* monoclinic MoSi2O6 (space group C2/c): r²SCAN+U bulk modulus B 110 GPa
* hexagonal Ru2Ba5O10 (space group P63/mmc): DFT (r2SCAN) bulk modulus B 84 GPa